CuFeTeSe (Pmm2)
functional: r2SCAN
unit-cell volume: 94.12 Å³
number of formula units Z: 1

C (Fd-3m)
functional: vdW-DF-cx
cell volume: 45.37 Å³
number of atoms in the cell: 8
volume per atom: 5.671 Å³

C8H9NTe (P-1)
functional: rVV10
unit-cell volume (38 atoms): 410.5 Å³
volume per atom: 10.80 Å³

Ca7NiSc16Se32 (C2/m)
functional: r2SCAN
cell volume V: 2799 Å³
number of atoms in the cell: 112
volume per atom: 24.99 Å³

ordered LaAl0.5Ga0.5O3 (R-3)
functional: MACE-MPA-0+D3(BJ) (machine-learned potential)
cell volume (hexagonal axes, 30 atoms): 342.3 Å³

α-SrUO4
functional: PET-OMat-S (machine-learned potential)
unit cell volume (hexagonal axes): 252.4 Å³
number of formula units Z: 3
volume per atom: 14.02 Å³

Sn3C2Ge (P3m1)
functional: PBE
unit cell volume: 249.1 Å³
number of formula units Z: 2

SbSe2 (C2/m)
functional: HSE06+D3
volume of the conventional unit cell: 601.9 Å³
number of atoms in the cell: 24

MgZr (Pm-3m)
functional: r2SCAN
volume of the unit cell: 43.66 Å³
number of formula units Z: 1
volume per atom: 21.83 Å³

CsHg2ScCl6 (Cm)
functional: r2SCAN+rVV10
cell volume: 545.0 Å³
number of atoms in the cell: 20

ordered In0.5Ga0.5P0.5Sb0.5 (P3m1)
functional: HSE06
volume of the conventional unit cell: 109.0 Å³
number of atoms in the cell: 4

Sn3Sb4 (P63/m)
functional: PET-OMat-S (machine-learned potential)
unit-cell volume (14 atoms): 545.0 Å³

CdGa4P4Se (R3m)
functional: r2SCAN+D3(BJ)-ATM
volume of the unit cell (hexagonal axes, Z = 3): 642.3 Å³

HfTi4Se10 (P-3m1)
functional: rev-vdW-DF2
conventional cell volume: 332.9 Å³
number of atoms in the cell: 15
volume per atom: 22.20 Å³

3R-WS2
functional: r2SCAN+rVV10
cell volume (hexagonal axes): 163.1 Å³
number of atoms in the cell: 9
volume per atom: 18.12 Å³

ThFe2Ge2 (I4/mmm)
functional: PBEsol
volume of the conventional unit cell: 161.6 Å³
number of formula units Z: 2
volume per atom: 16.16 Å³

Ti2PdGe2 (P4/mbm)
functional: PET-OMAD-S (machine-learned potential)
unit-cell volume: 153.8 Å³
number of atoms in the cell: 10

TlFeF4 (P-62m)
functional: r2SCAN+U+rVV10
unit-cell volume (18 atoms): 283.1 Å³
volume per atom: 15.73 Å³

Lu3Cu3Sb4 (I-43d)
functional: r2SCAN
unit cell volume: 842.4 Å³
number of atoms in the cell: 40

ordered Si0.5Ge0.5O2 (Cmmm)
functional: MACE-MPA-0 (machine-learned potential)
cell volume (12 atoms): 106.4 Å³

BaRh2Zn3 (P6/mmm)
functional: r2SCAN
unit cell volume: 113.2 Å³
number of formula units Z: 1
volume per atom: 18.87 Å³

Na2Te (Fm-3m)
functional: PBE
cell volume V: 395.4 Å³
number of atoms in the cell: 12

CrVS3 (P21/m)
functional: r2SCAN
unit cell volume: 174.3 Å³
number of atoms in the cell: 10

Sc4GeTe3 (I4/mmm)
functional: r2SCAN
volume of the unit cell (16 atoms): 392.2 Å³

CuHg2GaTeS3 (Cm)
functional: HSEsol
volume of the unit cell: 375.2 Å³
number of atoms in the cell: 16

SrSi4O9 (C2)
functional: r2SCAN+rVV10
unit cell volume: 303.9 Å³
number of atoms in the cell: 28

Hg2Al2C (R-3m)
functional: r2SCAN
unit cell volume (hexagonal axes): 235.5 Å³
number of formula units Z: 3
volume per atom: 15.70 Å³

LiZn2GaO4 (Pmn21)
functional: r2SCAN
unit cell volume: 181.1 Å³
number of formula units Z: 2

Hf3Zr3SiN7 (I4mm)
functional: PET-OMAD-S (machine-learned potential)
conventional cell volume: 314.1 Å³
number of formula units Z: 2

Pb2ZrO2Se2 (I4/mmm)
functional: PET-OMAD-S (machine-learned potential)
conventional cell volume (Z = 2): 279.4 Å³

MoPdSi2 (P21)
functional: PBEsol
volume of the unit cell (Z = 2): 111.7 Å³
volume per atom: 13.97 Å³

ScCo3B2 (P6/mmm)
functional: LDA
cell volume V: 58.09 Å³
number of formula units Z: 1